Formula  Symmetry  Theory  Unit cell volume (Z = 4) [Å³]
cubic HfNiBi  F-43m  r2SCAN  240.0